Q: What does r2SCAN+rVV10 give for Ge2OF2 (space group P-1)?
A: The magnetic moment is 0.00 μB/formula unit.

Task: estimate the DFT (r2SCAN) result for K4Ta2Se9 (potassium tantalum selenide) (space group P21/c).
Answer: magnetic moment 0.00 μB per formula unit

Q: What does AM05 give for Fe2Co2Pt intermetallic (space group R3m) (remark: another spin order may be lower)?
A: The total magnetic moment is 9.15 μB/formula unit.

Q: What does DFT (r2SCAN) give for B20 CoSi (space group P213)?
A: The net magnetic moment is 0.00 μB per formula unit.

Q: What does DFT (r2SCAN) give for scheelite ScPO4?
A: The magnetic moment per formula unit is 0.00 μB.

Task: estimate the DFT (r2SCAN) result for Zn2TiO4 (space group Pnma).
Answer: net magnetisation per formula unit 0.00 μ_B

Q: What does DFT (PBE) give for Fe6VSi4 (iron vanadium silicide) (space group R-3m)?
A: The net moment is 0.00 μB/formula unit.

Q: What does DFT (r2SCAN) give for NiPd6Zn5 intermetallic (space group Cmmm)?
A: The total spin moment is 0.00 μB/formula unit.

Q: What does r2SCAN+rVV10 give for CuMgCrTe3 (copper magnesium chromium telluride) (space group Pmmm)?
A: The magnetic moment is 0.00 μB per formula unit.

Task: estimate the r2SCAN+rVV10 result for AgAuBr4 (space group C2/c).
Answer: total magnetic moment 0.00 μB/formula unit

Task: estimate the B3LYP result for TiAl3-type Pd3Ta.
Answer: magnetic moment per formula unit 0.00 μB

Task: estimate the DFT (r2SCAN) result for Ga8GeAs6Te (space group F-43m).
Answer: net moment per formula unit 0.00 μB